Q: What does DFT (r2SCAN) give for triclinic NbBe8Cd15O24 (P1)?
A: The formation energy from the elements is -1.78 eV/atom.